formula & space group & method & result \\
\hline
Cu2ZnZrSe3Te & Cm, monoclinic & SevenNet-l3i5 (machine-learned potential) & conventional cell volume 378.2 Å³; number of formula units Z 2; volume per atom 23.64 Å³ \\
PdNiCuIn & I-4m2, tetragonal & MACE-MPA-0 (machine-learned potential) & conventional cell volume (Z = 2) 117.2 Å³ \\
La6CN2 & C2/m, monoclinic & r2SCAN+rVV10 & conventional cell volume (Z = 2) 475.4 Å³; volume per atom 26.41 Å³ \\
Cd2Hg2SeTe3 & Cm & PBEsol & conventional cell volume 528.0 Å³; number of atoms in the cell 16; volume per atom 33.00 Å³ \\
ZnCu2Ge & Fm-3m & PET-OMat-S (machine-learned potential) & conventional cell volume 222.4 Å³; number of atoms in the cell 16; volume per atom 13.90 Å³ \\
Y2Ir3ZnSi4 & P-4m2, tetragonal & r2SCAN & conventional cell volume 167.5 Å³; number of formula units Z 1 \\
CaZn2Sn2 & Fmmm, orthorhombic & MACE-MPA-0 (machine-learned potential) & conventional cell volume 479.5 Å³; number of atoms in the cell 20 \\
V5Ag & Cmmm & r2SCAN & conventional cell volume 166.4 Å³; number of atoms in the cell 12 \\
KSnAs & P6_3mc, hexagonal & PBE & conventional cell volume 198.0 Å³; number of atoms in the cell 6 \\
Ag2MnZrSe4 & Fmm2 & optPBE-vdW & conventional cell volume (Z = 4) 886.0 Å³ \\
CuRh & P4/mmm & AM05 & conventional cell volume 25.04 Å³; number of formula units Z 1; volume per atom 12.52 Å³ \\
Cu & Fm-3m & r2SCAN & conventional cell volume (4 atoms) 45.72 Å³; volume per atom 11.43 Å³ \\